DFT results

DFT-HSE06 gives Se on Zn's site in wurtzite ZnSe (space group P63mc) a transition level above valence band (+2/+1) of 0.17 eV, a transition level below conduction band (+2/+1) of 2.29 eV, a transition level above valence band (+1/0) of 0.53 eV, a transition level below conduction band (+1/0) of 1.93 eV, a transition level above valence band (0/-1) of 1.89 eV and a transition level below conduction band (0/-1) of 0.56 eV.
DFT-HSE06 gives a molybdenum vacancy (V_Mo) in BaMo3O10 (space group P2_1/c) a transition level above valence band (-2/-3) of 3.63 eV and a transition level below conduction band (-2/-3) of 0.13 eV.
DFT-HSE06 predicts that a sulfur vacancy (V_S) in Dy2OS2 (space group Pnma) (multiplicity 4, Wyckoff letter c, fractional position 0.4, 0.25, 0.01) (remark: further charges may be stable; 4f levels left out) has a transition level above valence band (+2/+1) of 2.06 eV, a transition level below conduction band (+2/+1) of 1.07 eV, a transition level above valence band (+1/0) of 2.74 eV and a transition level below conduction band (+1/0) of 0.39 eV.
DFT-r2SCAN gives the silicon–fluorine complex (Si_Ga–F_N) in wurtzite GaN a transition level above valence band (+3/+1) of 1.49 eV.
DFT-r2SCAN predicts that Ca on Hf's site next to In on Hf's site in monoclinic HfO2 (space group P21/c) (remark: the host may rearrange around Ca_Hf–In_Hf(-1)) has a transition level above valence band (-1/-3) of 0.83 eV.
r2SCAN with HSE06 band edges gives a substitutional sulfur impurity at the oxygen site (S_O) in Sr3O(CO4) (space group I4/mcm) (at fractional coordinates (0.12, 0.62, 0.33), position 16l) a transition level above valence band (+3/+2) of 0.69 eV, a transition level below conduction band (+3/+2) of 5.89 eV, a transition level above valence band (+2/0) of 1.80 eV, a transition level below conduction band (+2/0) of 4.78 eV, a transition level above valence band (0/-2) of 5.33 eV and a transition level below conduction band (0/-2) of 1.26 eV.
DD-RSH-CAM predicts that a substitutional oxygen impurity at the nitrogen site (O_N) in cubic Hf3N4 (space group I-43d) has a transition level above valence band (+1/0) of 1.87 eV and a transition level below conduction band (+1/0) of 0.00 eV.
r2SCAN with HSE06 band edges predicts that a substitutional silicon impurity at the phosphorus site (Si_P) in Sr3P14 (space group P2_1/c) (4e site (0.38, 0.71, 0.73)) (remark: further charges may be stable) has a transition level above valence band (+1/-1) of 0.81 eV and a transition level below conduction band (+1/-1) of 1.73 eV.
DFT-HSE06 predicts that a substitutional hafnium impurity at the lutetium site (Hf_Lu) in Lu4Zr3O12 (space group P1) (site at 0 0 0, multiplicity 1, Wyckoff letter a) has a transition level above valence band (+1/-1) of 5.18 eV and a transition level below conduction band (+1/-1) of 0.77 eV.
DD-RSH-CAM predicts that a substitutional lithium impurity at the calcium site (Li_Ca) in orthorhombic Ca2Si (multiplicity 4, Wyckoff letter c, fractional position 0.15, 0.25, 0.58) has a transition level above valence band (0/-1) of 0.01 eV and a transition level below conduction band (0/-1) of 0.66 eV.
DFT-HSE06 gives a magnesium vacancy (V_Mg) in Mg3MoN4 (space group Pmn2_1) (site at 0 0.16 0, multiplicity 2, Wyckoff letter a) (remark: further charges may be stable) a transition level above valence band (-1/-2) of 1.33 eV and a transition level below conduction band (-1/-2) of 2.93 eV.
r2SCAN with HSE06 band edges predicts that a platinum vacancy (V_Pt) in RbPt2S3 (space group R-3m) (9e site (0.5, 0, 0)) (remark: further charges may be stable) has a transition level above valence band (+2/+1) of 0.41 eV, a transition level below conduction band (+2/+1) of 1.76 eV, a transition level above valence band (+1/0) of 0.66 eV and a transition level below conduction band (+1/0) of 1.51 eV.
DFT-r2SCAN predicts that the tin–platinum complex (Sn_Si–Pt_Si) in diamond cubic Si (space group Fd-3m) has a transition level above valence band (+2/+1) of -0.06 eV, a transition level above valence band (+1/0) of 0.25 eV and a transition level above valence band (0/-1) of 0.77 eV.
DFT-HSE06 predicts that a substitutional arsenic impurity at the germanium site (As_Ge) in antifluorite Mg2Ge has a transition level above valence band (+1/0) of 0.51 eV and a transition level below conduction band (+1/0) of 0.00 eV.
DFT-HSE06 gives a substitutional nitrogen impurity at the sulfur site (N_S) in Zn3SeS2 (space group Cc) (site at 0.39 0.25 0.63, multiplicity 4, Wyckoff letter a) a transition level above valence band (0/-1) of 0.10 eV and a transition level below conduction band (0/-1) of 2.89 eV.
DFT-HSE06 predicts that a fluorine self-interstitial (F_i) in CaSnF6 (space group Fm-3m) has a transition level above valence band (+1/0) of 0.74 eV, a transition level below conduction band (+1/0) of 7.36 eV, a transition level above valence band (0/-1) of 2.91 eV and a transition level below conduction band (0/-1) of 5.19 eV.
r2SCAN with HSE06 band edges predicts that a substitutional beryllium impurity at the boron site (Be_B) in CuBO2 (space group I-42d) (remark: further charges may be stable; Its formation energy is below zero at every Fermi level, so either the crystal takes up this defect in bulk, or a competing phase that would limit it isn't listed) has a transition level above valence band (0/-1) of 0.98 eV and a transition level below conduction band (0/-1) of 1.93 eV.
r2SCAN with HSE06 band edges predicts that O on As's site in Ti2Ir2BiAs (space group Pm) (site 1b at 0.12 0.5 0.88) (remark: further charges may be stable) has a transition level above valence band (0/-1) of 0.17 eV, a transition level below conduction band (0/-1) of 1.07 eV, a transition level above valence band (-1/-2) of 0.82 eV, a transition level below conduction band (-1/-2) of 0.42 eV, a transition level above valence band (-2/-3) of 0.85 eV and a transition level below conduction band (-2/-3) of 0.40 eV.
DFT-HSE06 predicts that a calcium vacancy (V_Ca) in brownmillerite-type Ca2Al2O5 has a transition level above valence band (-1/-2) of 0.80 eV and a transition level below conduction band (-1/-2) of 4.55 eV.
PBE0 gives the hydrogen–vacancy complex (H_i–V_O) in monoclinic Ga2O3 (remark: the atom fills the vacancy; at or just beyond a band edge in HSE06) a transition level above valence band (+1/-1) of 4.68 eV and a transition level below conduction band (+1/-1) of 0.22 eV.
r2SCAN+rVV10 with HSE06 band edges predicts that a substitutional aluminum impurity at the zirconium site (Al_Zr) in Sc3In3ZrSe8 (space group R-3m) has a transition level above valence band (0/-1) of 0.00 eV and a transition level below conduction band (0/-1) of 0.29 eV.
r2SCAN with HSE06 band edges predicts that a substitutional nitrogen impurity at the oxygen site (N_O) in Na14Cd2O9 (space group P-3) (Wyckoff position 6g (0.04, 0.69, 0.66)) has a transition level above valence band (+1/0) of 0.83 eV, a transition level below conduction band (+1/0) of 2.05 eV, a transition level above valence band (0/-1) of 2.56 eV and a transition level below conduction band (0/-1) of 0.33 eV.
DFT-HSE06 predicts that a substitutional oxygen impurity at the bismuth site (O_Bi) in SrMg2Bi2 (space group P-3m1) has a transition level above valence band (+1/0) of 0.67 eV, a transition level below conduction band (+1/0) of 0.46 eV, a transition level above valence band (0/-1) of 0.99 eV and a transition level below conduction band (0/-1) of 0.13 eV.
PBE0 gives the vacancy–nitrogen complex (V_Ga–N_O) in InGaZnO4 (space group P2/m) (modeled as an ordered alloy) (remark: the host may rearrange around N_O–v_Ga(+4); N_O–v_Ga(+4) may not be converged; the host may rearrange around N_O–v_Ga(+2)) a transition level above valence band (+4/+2) of 1.48 eV.
DFT-HSE06 gives a substitutional gallium impurity at the germanium site (Ga_Ge) in δ-GeS2 (remark: further charges may be stable) a transition level above valence band (+1/0) of 0.37 eV, a transition level below conduction band (+1/0) of 2.99 eV, a transition level above valence band (0/-1) of 0.67 eV and a transition level below conduction band (0/-1) of 2.69 eV.
DFT-HSE06 predicts that a substitutional aluminum impurity at the titanium site (Al_Ti) in Ba4Ti3O10 (space group Fmm2) (multiplicity 8, Wyckoff letter c, fractional position 0, 0.14, 0.49) (remark: further charges may be stable) has a transition level above valence band (+1/-1) of 0.72 eV and a transition level below conduction band (+1/-1) of 3.12 eV.
DFT-HSE06 gives a substitutional carbon impurity at the arsenic site (C_As) in orthorhombic SiAs2 (space group Pbam) (Wyckoff position 4h (0.05, 0.89, 0.5)) a transition level above valence band (0/-1) of 0.34 eV and a transition level below conduction band (0/-1) of 1.16 eV.
DFT-HSE06 predicts that a sulfur-on-germanium antisite (S_Ge) in monoclinic Cu2GeS3 (remark: further charges may be stable) has a transition level above valence band (0/-1) of 0.44 eV, a transition level below conduction band (0/-1) of 0.76 eV, a transition level above valence band (-1/-2) of 1.03 eV and a transition level below conduction band (-1/-2) of 0.16 eV.
DFT-HSE06 gives interstitial lithium (Li_i) in RhF3 (space group R-3c) (remark: further charges may be stable) a transition level above valence band (+1/0) of 2.39 eV and a transition level below conduction band (+1/0) of 0.76 eV.
DFT-HSE06 predicts that the phosphorus–phosphorus complex (P_Si–P_Si) in zinc-blende SiGe (modeled as an ordered alloy) (remark: P_Si–P_Si(0) can rearrange into a lower defect; P_Si–P_Si can rearrange into a lower defect; at or just beyond a band edge in HSE06) has a transition level above valence band (+1/0) of 1.12 eV and a transition level below conduction band (+1/0) of -0.02 eV.
r2SCAN with HSE06 band edges gives a phosphorus-on-boron antisite (P_B) in B2AsP (space group P-4m2) a transition level above valence band (+2/+1) of 0.96 eV, a transition level below conduction band (+2/+1) of 0.85 eV, a transition level above valence band (+1/0) of 1.52 eV and a transition level below conduction band (+1/0) of 0.28 eV.
DFT-HSE06 gives an arsenic-on-gallium antisite (As_Ga) in chalcopyrite Ga2AsP a transition level above valence band (+2/+1) of 0.64 eV, a transition level below conduction band (+2/+1) of 1.41 eV, a transition level above valence band (+1/0) of 1.03 eV, a transition level below conduction band (+1/0) of 1.03 eV, a transition level above valence band (0/-1) of 1.92 eV and a transition level below conduction band (0/-1) of 0.13 eV.